Simulation summary

* Ba3CdU2S9 in P-3m1: r2SCAN+rVV10 effective mass of electrons in the (001) plane 2.4 m_0, electron mass parallel to the c-axis 13 m_0